Simulation summary

FrIBr2 (space group R-3m)
functional: r²SCAN+rVV10 shifted to the HSE06 gap
n(E ⊥ c) at 589 nm: 1.78
refractive index n_c at 589 nm: 2.81

Ba1 In4 Te7 (space group Pmn21)
functional: r²SCAN+rVV10
calculated spin-orbit-corrected direct band-gap energy: 1.03 eV

C1 Sn1 Th3 (space group Cmcm)
functional: r2SCAN
400–700 nm absorption cross section per volume of a sphere in water in the small-particle limit: 16 μm²/μm³
700–1350 nm absorption cross section per volume of a sphere in water in the small-particle limit: 5.0 μm²/μm³

chalcopyrite ZnSiP2 (space group I-42d), +1.6% uniaxial strain along [100]
functional: HSEsol
volume: 18.8 A^3/atom

Na3Al(BO3)2 (space group P-3m1)
functional: r2SCAN
electron eff. mass (ab plane): 0.62 m_e
electron mass parallel to the c-axis: 0.44 m_e

CsHg2TlTeSe3 (space group P1)
functional: PBEsol
remark: doubtful
hole effective mass (harmonic mean over directions): 1.065 m_e

Al1 Cu2 Ta1 (space group P4mm), (110) surface plane, slab thickness = 4.0 Å
functional: r²SCAN+SOC
WF: 4.39 eV

As4 In5 P1 (space group Imm2), (100) surface plane, slab thickness = 4.3 Å
functional: PBEsol
calculated band gap: 1.52 eV

double perovskite Ba2CaTeO6, 600 K
functional: r2SCAN
median mean free path of heat carriers: 3.5 nm
median phonon group velocity (heat-carrying modes): 2.8 km s⁻¹
median phonon lifetime (heat-carrying modes): 1.5 ps

O1 Sr3 Zn1 (space group Pm-3m)
functional: r²SCAN+rVV10
interband contribution to ε_2 at 3 eV: 5.0
interband contribution to ε_2 at 5 eV: 3.3

CaHf2TiN4 (space group Imma)
functional: r2SCAN
net magnetization: 0.00 μ_B/atom

K2Ga2As2O7 (space group Imm2)
functional: r2SCAN
hole mass along the b-axis: 0.84 m_e
hole effective mass along the a axis: 6.0 m_e

Ag4 Au3 In2 (space group C2/m)
functional: r2SCAN
unit-cell edge length a: 9.611 Å
b: 4.149 Å
lattice constant c: 8.878 Å
calculated density: 12.65 g/cm^3
⟨d_NN⟩: 2.891 Å
β (conventional cell): 111.8 deg

Au9 Bi2 Sr1 (space group R-3m)
functional: r2SCAN
400–700 nm absorption cross section per volume of a sphere in water in the small-particle limit: 15 μm²/μm³
700–1350 nm absorption cross section per volume of a sphere in water in the small-particle limit: 5.2 μm²/μm³

O1 Zn1, Sn-Cu pair (Sn_Zn–Cu_Zn)
functional: r2SCAN
(2+/+) level relative to the valence band maximum: 0.72 eV

Zr6SiP2 (space group P-62m)
functional: PET-OMAD-S (machine-learned potential)
frequency of the lowest Γ-point optical mode (negative values denote imaginary frequencies): 107.5 cm^-1